Simulation summary

Crystal, Symmetry, Functional, Result
Al₄SbP₃, P-43m, DFT-PBEsol, unit cell volume 179.6 Å³; number of formula units Z 1
Ba2LaAg5S6, C2/m, DFT (r2SCAN), volume of the unit cell 671.7 Å³; number of atoms in the cell 28; volume per atom 23.99 Å³
KLuZr2O6, Pmm2, SCAN, volume of the conventional unit cell (Z = 1) 145.5 Å³
Ni₂AlSi₃, P-4m2, DFT (r2SCAN), conventional cell volume (6 atoms) 79.44 Å³
TaBi₇H₂, C2/m, DFT (r2SCAN), volume of the unit cell 2363 Å³; number of formula units Z 8; volume per atom 29.54 Å³
PtNi₂Al₃, P-3m1, DFT (r2SCAN), cell volume V 152.4 Å³; number of atoms in the cell 12; volume per atom 12.70 Å³
CuMg2V2O8, P21/c, DFT (r2SCAN), cell volume V 286.0 Å³; number of atoms in the cell 26
ZrSi3O8, R3m, DFT-PBE, "unit cell volume (hexagonal axes, Z = 3) 727.7 Å³"
ScIn2AlO6, P-6m2, DFT-PBEsol, volume of the conventional unit cell 118.4 Å³; number of atoms in the cell 10
monoclinic Rb₂KYF₆, -, DFT (r2SCAN), unit cell volume (Z = 2) 394.8 Å³
hexagonal tantalum diboride, -, DFT-PBE, unit cell volume 27.66 Å³; number of atoms in the cell 3
Co₃Nb₂O₈, C2/c, PBE+U, cell volume 668.2 Å³; number of formula units Z 4
Pd₄Ge₄Se₃S, P1, DFT-PBEsol, conventional cell volume 214.6 Å³; number of formula units Z 1
K₃Al₂As₃, P2₁/m, DFT (r2SCAN), volume of the conventional unit cell (Z = 2) 446.7 Å³
Sc₄InN₂S, P-6m2, DFT (r2SCAN), volume of the unit cell 126.3 Å³; number of atoms in the cell 8
thorium dodecaboride, Fm-3m, DFT (r2SCAN), unit cell volume 438.9 Å³; number of atoms in the cell 52